First-principles data

At the r2SCAN+SOC level, ScHfTi4 (space group P-6) (remark: doubtful: the cell and its end members may not have kept one structure) shows an energy of mixing from ScTi5 and ScHf5 in the P-62m structure of 18.75 meV/atom.